Calculations on PdCuZnAl in F-43m with r2SCAN yield a conventional cell volume of 215.1 Å³ and a number of formula units Z of 4.
With GFN1-xTB (tight binding), we obtain for CdPb4Se5 in I4/mmm a conventional cell volume of 519.2 Å³ and a number of formula units Z of 2.
With PBEsol, we obtain for HfNiRhIn in F-43m a conventional cell volume of 252.9 Å³ and a number of formula units Z of 4.
Calculations on Ba2AuInO4 in P4/mmm with r2SCAN yield a conventional cell volume (8 atoms) of 147.6 Å³.
With WC, we obtain for calcium nickel nitride in No. 131 a conventional cell volume of 86.40 Å³ and a number of formula units Z of 2.
With PET-OMAD-S (machine-learned potential), we obtain for ordered Ga₀.₂₅In₀.₇₅N in No. 31 a conventional cell volume of 230.1 Å³ and a number of atoms in the cell of 16.
With r²SCAN+U, we obtain for BaCrCl₄ in No. 140 a conventional cell volume of 688.6 Å³ and a number of atoms in the cell of 24.
Calculations on NiAuZn₆ in No. 12 with r2SCAN yield a conventional cell volume of 225.1 Å³ and a number of formula units Z of 2.